PbGe2ZrTe5 in P3m1, No. 156 by rev-vdW-DF2 => unit cell volume (Z = 1) 273.0 Å³, volume per atom 30.34 Å³
monoclinic tridymite (SiO2) in Cc by DFT (r2SCAN) => unit cell volume 2130 Å³, number of formula units Z 48, volume per atom 14.79 Å³